formula  space group  theory  minimum optical phonon frequency ω_min at the Γ point (imaginary modes negative) [cm^-1]  average linear thermal expansion coefficient at 300 K [ppm/°C]  thermodynamic Grüneisen parameter γth at 300 K  CP(T = 300 K) [J/(mol K)]  S_298.15 [J/(mol K)]
cubic Li2AuSn  F-43m  PBEsol  116.4  20.30  1.761  94.48  135.72